Calculated properties

formula & symmetry & functional & result \\
\hline
Ag2HK3O14P4 & P-1, triclinic & DFT-r2SCAN & electron effective mass for density of states calculations 11 m_e; electron effective density of states (Nc) at 300 K 9.5e+20 cm⁻³; energy difference from the first conduction band to the next with the same spin 0.00 eV; valence-band hole effective mass 3.7 m_e; m*_DOS,h 12 m_e; VB effective density of states at 300 K 1e+21 cm⁻³ \\
MnHfO3 & R-3 & r²SCAN+U & electron effective mass for density of states calculations 0.48 m_e; electron effective density of states (Nc) at 300 K 8.4e+18 cm⁻³; energy difference from the first conduction band to the next with the same spin 0.69 eV; valence-band hole effective mass 5.4 m_e; m*_DOS,h 17 m_e; VB effective density of states at 300 K 1.8e+21 cm⁻³ \\
Na3O6Ti2V & P-1, triclinic & r²SCAN+U & electron effective mass for density of states calculations 15 m_e; electron effective density of states (Nc) at 300 K 1.5e+21 cm⁻³; energy difference from the first conduction band to the next with the same spin 0.00 eV; m*_DOS,h 18 m_e; VB effective density of states at 300 K 1.9e+21 cm⁻³; splitting between the top valence band and the next same-spin band 0.14 eV \\
C8H20N6NiS2 & P-1, triclinic & r²SCAN+rVV10 & electron effective mass for density of states calculations 7.4 m_e; electron effective density of states (Nc) at 300 K 5.1e+20 cm⁻³; energy distance from the lowest conduction band to the next 1.81 eV; valence-band hole effective mass 19 m_e; m*_DOS,h 15 m_e; VB effective density of states at 300 K 1.4e+21 cm⁻³ \\
AgO6Sb2 & C2/m, monoclinic & DFT-r2SCAN & electron effective mass for density of states calculations 2.8 m_e; electron effective density of states (Nc) at 300 K 1.2e+20 cm⁻³; energy difference from the first conduction band to the next with the same spin 2.22 eV; valence-band hole effective mass 1.3 m_e; m*_DOS,h 3.0 m_e; VB effective density of states at 300 K 1.3e+20 cm⁻³ \\
BrCl6TcTl2 & P1, triclinic & r²SCAN+rVV10 & electron effective mass for density of states calculations 2.8 m_e; electron effective density of states (Nc) at 300 K 1.2e+20 cm⁻³; energy difference from the first conduction band to the next with the same spin 1.84 eV; absolute energy difference between the majority- and minority-spin conduction band edges 0.84 eV; valence-band hole effective mass 4.6 m_e; m*_DOS,h 4.3 m_e \\
Cs3Cr2SnCl9 & C2 & r²SCAN+U+rVV10 & electron effective mass for density of states calculations 1.3 m_e; electron effective density of states (Nc) at 300 K 3.5e+19 cm⁻³; energy difference from the first conduction band to the next with the same spin 0.97 eV; absolute energy difference between the majority- and minority-spin conduction band edges 1.93 eV; valence-band hole effective mass 0.96 m_e; m*_DOS,h 0.60 m_e \\
Fe3O16P4V & Pm, monoclinic & r²SCAN+U & electron effective mass for density of states calculations 5.4 m_e; electron effective density of states (Nc) at 300 K 3.2e+20 cm⁻³; energy difference from the first conduction band to the next with the same spin 0.02 eV; valence-band hole effective mass 16 m_e; m*_DOS,h 7.3 m_e; VB effective density of states at 300 K 4.9e+20 cm⁻³ \\
Ca2LaNaO4 & P2/m, monoclinic & DFT-r2SCAN & electron effective mass for density of states calculations 0.92 m_e; electron effective density of states (Nc) at 300 K 2.2e+19 cm⁻³; energy distance from the lowest conduction band to the next 1.65 eV; valence-band hole effective mass 1.5 m_e; m*_DOS,h 3.7 m_e; VB effective density of states at 300 K 1.8e+20 cm⁻³ \\
AgF9K3Ni2 & C2/m, monoclinic & r²SCAN+U & electron effective mass for density of states calculations 1.7 m_e; electron effective density of states (Nc) at 300 K 5.5e+19 cm⁻³; energy difference from the first conduction band to the next with the same spin 3.67 eV; valence-band hole effective mass 2.2 m_e; m*_DOS,h 4.8 m_e; VB effective density of states at 300 K 2.7e+20 cm⁻³ \\
Gd3O10U2 & Cm, monoclinic & r²SCAN+U & electron effective mass for density of states calculations 4.9 m_e; electron effective density of states (Nc) at 300 K 2.7e+20 cm⁻³; energy difference from the first conduction band to the next with the same spin 0.06 eV; absolute energy difference between the majority- and minority-spin conduction band edges 0.23 eV; valence-band hole effective mass 21 m_e; m*_DOS,h 14 m_e \\
Ag4Ge2MnS7 & Cc, monoclinic & DFT-r2SCAN & electron effective mass for density of states calculations 0.25 m_e; electron effective density of states (Nc) at 300 K 3.1e+18 cm⁻³; energy difference from the first conduction band to the next with the same spin 0.41 eV; valence-band hole effective mass 2.7 m_e; m*_DOS,h 2.9 m_e; VB effective density of states at 300 K 1.2e+20 cm⁻³ \\
C2H5AgN2O5 (glycine silver nitrate) & P21/c, monoclinic & r²SCAN+rVV10 & electron effective mass for density of states calculations 2.4 m_e; electron effective density of states (Nc) at 300 K 9.2e+19 cm⁻³; energy distance from the lowest conduction band to the next 0.00 eV; valence-band hole effective mass 3.2 m_e; m*_DOS,h 6.0 m_e; VB effective density of states at 300 K 3.7e+20 cm⁻³ \\
Cs3Sr2Br5Cl2 & I4/mmm & r²SCAN+rVV10 & electron effective mass for density of states calculations 0.41 m_e; electron effective density of states (Nc) at 300 K 6.7e+18 cm⁻³; energy distance from the lowest conduction band to the next 0.46 eV; valence-band hole effective mass 6.0 m_e; m*_DOS,h 9.7 m_e; VB effective density of states at 300 K 7.6e+20 cm⁻³ \\
Be2CaRb2S4 & C2/m, monoclinic & DFT-r2SCAN & electron effective mass for density of states calculations 1.1 m_e; electron effective density of states (Nc) at 300 K 2.9e+19 cm⁻³; energy distance from the lowest conduction band to the next 0.24 eV; valence-band hole effective mass 1.1 m_e; m*_DOS,h 3.3 m_e; VB effective density of states at 300 K 1.5e+20 cm⁻³ \\
Ca5O13V3 & P63/m, hexagonal & DFT-r2SCAN & electron effective mass for density of states calculations 9.5 m_e; electron effective density of states (Nc) at 300 K 7.3e+20 cm⁻³; energy difference from the first conduction band to the next with the same spin 2.30 eV; valence-band hole effective mass 10 m_e; m*_DOS,h 13 m_e; VB effective density of states at 300 K 1.2e+21 cm⁻³ \\
Ba3InCmS6 & R-3c, rhombohedral & r²SCAN+rVV10 & electron effective mass for density of states calculations 0.79 m_e; electron effective density of states (Nc) at 300 K 1.8e+19 cm⁻³; energy difference from the first conduction band to the next with the same spin 0.10 eV; valence-band hole effective mass 2.6 m_e; m*_DOS,h 3.7 m_e; VB effective density of states at 300 K 1.8e+20 cm⁻³ \\
antifluorite potassium hexachlororhenate(IV) & - & r²SCAN+rVV10 & electron effective mass for density of states calculations 2.8 m_e; electron effective density of states (Nc) at 300 K 1.2e+20 cm⁻³; energy difference from the first conduction band to the next with the same spin 0.17 eV; valence-band hole effective mass 1.8 m_e; m*_DOS,h 3.0 m_e; VB effective density of states at 300 K 1.3e+20 cm⁻³ \\
Ca2MnO6Ti & P21/c, monoclinic & r²SCAN+U & electron effective mass for density of states calculations 1.4 m_e; electron effective density of states (Nc) at 300 K 4.3e+19 cm⁻³; energy difference from the first conduction band to the next with the same spin 0.17 eV; valence-band hole effective mass 5.2 m_e; m*_DOS,h 12 m_e; VB effective density of states at 300 K 9.9e+20 cm⁻³ \\
C16H26Cl2N2O16 & P-1, triclinic & r²SCAN+rVV10 & electron effective mass for density of states calculations 8.1 m_e; electron effective density of states (Nc) at 300 K 5.8e+20 cm⁻³; energy distance from the lowest conduction band to the next 0.32 eV; valence-band hole effective mass 6.2 m_e; m*_DOS,h 8.9 m_e; VB effective density of states at 300 K 6.6e+20 cm⁻³ \\
CsRbSb2O4 & C2 & DFT-r2SCAN & electron effective mass for density of states calculations 1.8 m_e; electron effective density of states (Nc) at 300 K 6.1e+19 cm⁻³; energy distance from the lowest conduction band to the next 1.06 eV; valence-band hole effective mass 3.4 m_e; m*_DOS,h 8.8 m_e; VB effective density of states at 300 K 6.6e+20 cm⁻³ \\
F3Nb2O2 & C2/c, monoclinic & DFT-r2SCAN & electron effective mass for density of states calculations 2.3 m_e; electron effective density of states (Nc) at 300 K 8.8e+19 cm⁻³; energy difference from the first conduction band to the next with the same spin 0.04 eV; valence-band hole effective mass 1.8 m_e; m*_DOS,h 3.1 m_e; VB effective density of states at 300 K 1.4e+20 cm⁻³ \\
CoHfF6 & R-3 & r²SCAN+U & electron effective mass for density of states calculations 23 m_e; electron effective density of states (Nc) at 300 K 2.8e+21 cm⁻³; energy difference from the first conduction band to the next with the same spin 1.04 eV; m*_DOS,h 30 m_e; VB effective density of states at 300 K 4.1e+21 cm⁻³; splitting between the top valence band and the next same-spin band 0.00 eV \\
Sr2ZrO2S2 & I4/mmm & DFT-r2SCAN & electron effective mass for density of states calculations 2.0 m_e; electron effective density of states (Nc) at 300 K 7.1e+19 cm⁻³; energy distance from the lowest conduction band to the next 0.00 eV; valence-band hole effective mass 0.88 m_e; m*_DOS,h 1.7 m_e; VB effective density of states at 300 K 5.4e+19 cm⁻³ \\